Computed values

compound, symmetry, case, theory, result
FrFe(SeO4)2, R-3, -, r2SCAN+U, modulus of the Fe atomic spin moment with SO coupling 4.06 μ_B
Zn2GeSiP4, I-4, "Al substitutional on Zn, Wyckoff site 2a, (x, y, z) = (0, 0, 0), atomic chemical potentials minimizing the defect formation energy", r2SCAN with HSE06 band edges, formation energy at the VBM for charge state +1 -0.77 eV; formation energy at the VBM for charge state 0 1.07 eV